Within r2SCAN, CsBaF3 (R3c) is found to have a conventional cell volume (hexagonal axes) of 746.1 Å³ and a number of formula units Z of 6. Within r2SCAN, YGaO3 (P63/mmc) is found to have a volume of the unit cell of 123.6 Å³, a number of atoms in the cell of 10 and a volume per atom of 12.36 Å³. CSe$_2$TaV (P3m1, #156) was studied in rVV10, where its cell volume (Z = 1) equals 83.22 Å³ and its volume per atom equals 16.64 Å³. Within MACE-MPA-0 (machine-learned potential), MgSb$_2$Sn (R3m, #160) is found to have a volume of the conventional unit cell (hexagonal axes) of 417.8 Å³ and a number of atoms in the cell of 12. Within PBEsol, HfN$_4$TaTi$_2$ (Pmmm, #47) is found to have a volume of the conventional unit cell of 81.57 Å³ and a number of atoms in the cell of 8. Within RPBE, AgAu$_2$Sn (F$\bar{4}$3m, #216) is found to have a conventional cell volume (Z = 4) of 327.7 Å³ and a volume per atom of 20.48 Å³. HfSe$_6$TaV (P3m1, #156) was studied in PBE+D3(BJ), where its conventional cell volume (9 atoms) equals 192.3 Å³ and its volume per atom equals 21.37 Å³. Within PBEsol+D3(BJ), CsF$_6$LiZn (P312, #149) is found to have a conventional cell volume of 139.3 Å³ and a number of formula units Z of 1. Fe3PtB2 (P-1) was studied in r2SCAN, where its volume of the unit cell (12 atoms) equals 121.8 Å³. Within rVV10, CuSe2Cl (P21/c) is found to have a volume of the conventional unit cell of 388.3 Å³ and a number of formula units Z of 4. Within r²SCAN+rVV10, RbMgSbO$_4$·6H$_2$O (Pmn2$_1$, #31) is found to have a unit cell volume (Z = 2) of 506.5 Å³. Ge$_4$Pd$_3$ (R$\bar{3}$m, #166) was studied in r2SCAN, where its cell volume (hexagonal axes, 21 atoms) equals 365.4 Å³. Within HSE06, F$_6$MnSr (R$\bar{3}$m, #166) is found to have a cell volume V (hexagonal axes, Z = 3) of 304.0 Å³ and a volume per atom of 12.67 Å³. Hf$_2$S$_5$ (P2$_1$/m, #11) was studied in r²SCAN+rVV10, where its volume of the unit cell (70 atoms) equals 1494 Å³ and its volume per atom equals 21.34 Å³. Within r2SCAN, CdPd$_2$Pt (Cmmm, #65) is found to have a volume of the conventional unit cell of 126.7 Å³ and a number of atoms in the cell of 8. CsGeBiBr6 (P312) was studied in mBEEF, where its volume of the unit cell (9 atoms) equals 375.4 Å³ and its volume per atom equals 41.71 Å³. Within r²SCAN+rVV10, CS$_3$Y$_4$ (Cmmm, #65) is found to have a conventional cell volume (Z = 2) of 319.4 Å³. AlGa$_2$N$_3$ (P3m1, #156) was studied in PBEsol, where its unit-cell volume (12 atoms) equals 132.9 Å³ and its volume per atom equals 11.07 Å³. HgTe (P3$_2$21, #154) was studied in r²SCAN+D3(BJ), where its conventional cell volume equals 187.3 Å³ and its number of atoms in the cell equals 6. Within SCAN+rVV10, AuCdY$_2$ (Fm$\bar{3}$m, #225) is found to have a unit cell volume (16 atoms) of 378.4 Å³ and a volume per atom of 23.65 Å³. BaNiP$_2$Ru (I$\bar{4}$m2, #119) was studied in r2SCAN, where its volume of the unit cell equals 190.7 Å³, its number of atoms in the cell equals 10 and its volume per atom equals 19.07 Å³. Within r2SCAN, Nb$_2$Si$_2$Ti (P4/mbm, #127) is found to have a unit cell volume of 155.3 Å³, a number of formula units Z of 2 and a volume per atom of 15.53 Å³. BiGdO$_8$P$_2$ (I$\bar{4}$m2, #119) was studied in r2SCAN, where its conventional cell volume (Z = 2) equals 306.0 Å³ and its volume per atom equals 12.75 Å³. CdSnBi (R-3m) was studied in r2SCAN, where its unit cell volume (hexagonal axes) equals 652.9 Å³, its number of formula units Z equals 6 and its volume per atom equals 36.27 Å³. Au4Hg2Pb (R-3m) was studied in r2SCAN, where its unit cell volume (hexagonal axes, Z = 3) equals 457.8 Å³. Au$_2$S$_3$SeSnSr (P1, #1) was studied in PBEsol, where its unit cell volume (8 atoms) equals 202.4 Å³. Within LDA, ordered AlP$_{0.75}$As$_{0.25}$ (Amm2, #38) is found to have a unit cell volume (16 atoms) of 329.0 Å³. TlCrO2Cl2 (Pmm2) was studied in LDA, where its unit cell volume equals 103.2 Å³, its number of formula units Z equals 1 and its volume per atom equals 17.20 Å³. Ga$_2$I$_8$Pd (C2/m, #12) was studied in r²SCAN+rVV10, where its unit-cell volume equals 857.3 Å³ and its number of atoms in the cell equals 22. Cr$_3$I$_6$La$_4$O$_6$ (Pm, #6) was studied in r²SCAN+U, where its unit-cell volume equals 477.7 Å³ and its number of atoms in the cell equals 19. Mn6ZnGaN2 (Fm-3m) was studied in LDA, where its cell volume equals 402.7 Å³ and its number of formula units Z equals 4. Within r2SCAN, C$_2$LaNi (Amm2, #38) is found to have a cell volume (Z = 2) of 111.3 Å³.